First-principles data

With DFT (r2SCAN), we obtain for Gd3BiO3 (space group C2/m, monoclinic) a cell volume (28 atoms) of 549.6 Å³.
With SevenNet-0 (machine-learned potential), we obtain for Ti2Ta3Hf3 (space group Immm) a unit cell volume (16 atoms) of 310.6 Å³.
Calculations on Al6PAs3Sb2 (space group P-4m2, tetragonal) with DFT-PBEsol yield a conventional cell volume of 292.5 Å³ and a number of formula units Z of 1.
With r²SCAN+rVV10, we obtain for C10H18Al2N2O12 (space group C2, monoclinic) a unit cell volume of 720.7 Å³, a number of atoms in the cell of 88 and a volume per atom of 8.190 Å³.
Calculations on Ba6Sn2NBr (space group P21/c, monoclinic) with DFT (r2SCAN) yield a volume of the conventional unit cell (20 atoms) of 789.0 Å³ and a volume per atom of 39.45 Å³.
With DFT (r2SCAN), we obtain for La2Pd3Al2 (space group Cmcm) a unit cell volume of 598.6 Å³, a number of formula units Z of 4 and a volume per atom of 21.38 Å³.
Calculations on BaY2CoO5 (space group Pnma, orthorhombic) with r²SCAN+U yield a cell volume V (36 atoms) of 497.5 Å³.
With DFT-PBEsol, we obtain for half-Heusler YNiBi a volume of the unit cell of 260.9 Å³ and a number of atoms in the cell of 12.
Calculations on Sr16V8O31 (space group P1, triclinic) with r²SCAN+U yield a unit cell volume of 747.5 Å³, a number of formula units Z of 1 and a volume per atom of 13.59 Å³.
With DFT (r2SCAN), we obtain for Sr4CuRu3O12 (space group Im-3m) a cell volume V (40 atoms) of 486.0 Å³ and a volume per atom of 12.15 Å³.
Calculations on RbLiTa2O6 (space group P4/mmm, tetragonal) with DFT-PBE yield a volume of the unit cell of 129.0 Å³ and a number of formula units Z of 1.
Calculations on Pb4CGe3 (space group P3m1, trigonal) with DFT-PBEsol yield a volume of the unit cell (8 atoms) of 212.5 Å³.
Calculations on Ge2SiN4 (space group Imma, orthorhombic) with DFT (r2SCAN) yield a conventional cell volume of 261.0 Å³, a number of formula units Z of 4 and a volume per atom of 9.322 Å³.
Calculations on ScTe4 (space group P4/mcc, tetragonal) with PET-MAD-S 1.6 (machine-learned potential) yield a cell volume of 320.0 Å³ and a number of atoms in the cell of 10.
Calculations on Na2WO4 (space group Cmcm) with DFT (r2SCAN) yield a conventional cell volume of 419.6 Å³, a number of atoms in the cell of 28 and a volume per atom of 14.98 Å³.
With DFT (r2SCAN), we obtain for TbSe2 (space group P21/c, monoclinic) a cell volume of 279.6 Å³ and a number of atoms in the cell of 12.
With PET-OMAD-S (machine-learned potential), we obtain for NaLiV2S4 (space group P-3m1, trigonal) a unit cell volume of 119.6 Å³ and a number of atoms in the cell of 8.
Calculations on blossite (Cu2V2O7) with DFT (r2SCAN) yield a conventional cell volume of 1124 Å³, a number of formula units Z of 8 and a volume per atom of 12.77 Å³.
Calculations on B3N2As (space group P3m1, trigonal) with GFN1-xTB (tight binding) yield a volume of the unit cell of 50.23 Å³ and a number of atoms in the cell of 6.
Calculations on Pt2CuAl (space group P4/mmm, tetragonal) with OFR2 yield a cell volume V (Z = 1) of 54.51 Å³.
Calculations on NiRu2Be2Ge (space group P-3m1, trigonal) with DFT (r2SCAN) yield a conventional cell volume (6 atoms) of 66.54 Å³.
With DFT (r2SCAN), we obtain for Gd3Pt (space group Pnma) a unit-cell volume of 462.6 Å³ and a number of atoms in the cell of 16.
Calculations on MgVSiO4 (space group Imma, orthorhombic) with hybrid DFT (HSE06) yield a cell volume V (Z = 4) of 270.2 Å³.
Calculations on K2ClBr (space group R-3m, rhombohedral) with PBEsol+D3(BJ) yield a volume of the conventional unit cell (hexagonal axes) of 366.6 Å³ and a number of formula units Z of 3.
With DFT-PBEsol, we obtain for AgIn (space group P63/mmc) a volume of the conventional unit cell of 88.34 Å³ and a number of atoms in the cell of 4.
With DFT (r2SCAN), we obtain for TiMo (space group Cmmm, orthorhombic) a conventional cell volume of 319.0 Å³, a number of atoms in the cell of 20 and a volume per atom of 15.95 Å³.
With DFT (r2SCAN), we obtain for rock-salt TaC a unit cell volume (8 atoms) of 89.20 Å³ and a volume per atom of 11.15 Å³.
With DFT (r2SCAN), we obtain for AlSb (space group Pa-3, cubic) a volume of the unit cell (Z = 8) of 431.9 Å³ and a volume per atom of 26.99 Å³.
With DFT (r2SCAN), we obtain for La2Sb (space group P4/nmm, tetragonal) a volume of the unit cell of 201.0 Å³, a number of atoms in the cell of 6 and a volume per atom of 33.49 Å³.
Calculations on TiTa2NbSi8 (space group Pmm2, orthorhombic) with DFT-PBE yield a volume of the conventional unit cell of 179.2 Å³ and a number of atoms in the cell of 12.
With rVV10, we obtain for TiPtS2Te2 (space group P3m1, trigonal) a cell volume of 143.4 Å³, a number of formula units Z of 1 and a volume per atom of 23.89 Å³.
With DFT (LDA), we obtain for InN a conventional cell volume (4 atoms) of 61.31 Å³ and a volume per atom of 15.33 Å³.